Computed values

According to LAK, Mg6SeTe5 (space group C2/m) (remark: doubtful) has a harmonic average of the effective mass of holes over crystal directions of 0.589 m₀.